Simulation summary

Q: What does r2SCAN+rVV10 give for triclinic C6H13N3O11P2Zn2 (P-1)?
A: The heat of formation is -1.03 eV atom⁻¹.

Task: estimate the r2SCAN result for tetragonal Ni2PtSi (I4/mcm).
Answer: heat of formation -0.49 eV atom⁻¹

Q: What does PBEsol give for tetragonal MoAgNi2 (I4/mmm)?
A: The heat of formation is 0.26 eV atom⁻¹.

Task: estimate the r2SCAN result for orthorhombic Sr2CeMgS5 (Cmc2_1).
Answer: heat of formation -2.11 eV atom⁻¹

Q: What does r2SCAN give for orthorhombic KAuTl (Pnma)?
A: The heat of formation is -0.28 eV atom⁻¹.

Q: What does r2SCAN give for orthorhombic Sc5Pd6In (Immm)?
A: The heat of formation is -0.89 eV atom⁻¹.

Q: What does revTPSS give for Mg2Pb (Fm-3m)?
A: The heat of formation is -0.03 eV atom⁻¹.
Measurements on it find a formation enthalpy of -52.7 kJ/mol, or -0.182 eV/atom (fluorite, 298 K).

Task: estimate the r2SCAN result for tetragonal SrRh2InSi (P4/nmm).
Answer: heat of formation -0.80 eV atom⁻¹

Q: What does r2SCAN+rVV10 give for NbVO4F2 (Pna21)?
A: The heat of formation is -2.88 eV atom⁻¹.

Q: What does HSE06 give for tetragonal Zr2In3 (P4/m)?
A: The heat of formation is -0.40 eV atom⁻¹.

Q: What does r2SCAN give for rhombohedral Ta4V9 (R-3m)?
A: The heat of formation is -0.06 eV atom⁻¹.

Task: estimate the r2SCAN result for hexagonal Sr3Pd (P6_322).
Answer: heat of formation -0.37 eV atom⁻¹

Q: What does PBEsol give for tetragonal Ba4NaAgLi2Te4F4 (I-42m)?
A: The heat of formation is -2.21 eV atom⁻¹.

Q: What does r2SCAN+rVV10 give for monoclinic Tl2U3S8 (C2/m)?
A: The heat of formation is -1.31 eV atom⁻¹.

Task: estimate the r2SCAN result for monoclinic V5W2Mo5 (C2/m).
Answer: heat of formation -0.11 eV atom⁻¹

Q: What does r2SCANh give for epsilon-Cu3Sn (Cmcm)?
A: The heat of formation is 0.00 eV atom⁻¹.
Experiment gives Cu3Sn (phase not stated) a formation enthalpy of -0.087 eV/atom (298 K).

Q: What does r2SCAN give for orthorhombic PbGaO(BO3) (Pnma)?
A: The heat of formation is -2.09 eV atom⁻¹.

Task: estimate the HSE06 result for Hf2ZrSiO8 (P-42m).
Answer: heat of formation -3.48 eV atom⁻¹

Q: What does r2SCAN+U+rVV10 give for monoclinic titanous chloride (C2/m)?
A: The heat of formation is -1.90 eV atom⁻¹.
Measurements on TiCl3 (phase not stated) find a formation enthalpy of -170 kcal/mol.

Task: estimate the r2SCAN result for orthorhombic vanadium monoantimonide (Pnma).
Answer: heat of formation -0.26 eV atom⁻¹

Task: estimate the PET-MAD-S 1.6 (machine-learned potential) result for Cu2ZnPbS4 (Ama2).
Answer: heat of formation -0.45 eV atom⁻¹

Q: What does r2SCAN give for orthorhombic TaPd2Ge3 (Cmcm)?
A: The heat of formation is -0.08 eV atom⁻¹.

Q: What does r2SCAN+rVV10 give for monoclinic C9H14BrNO (Cc)?
A: The heat of formation is -0.14 eV atom⁻¹.

Q: What does r2SCAN give for delta-Tm2S3 (P21/m)?
A: The heat of formation is -2.39 eV atom⁻¹.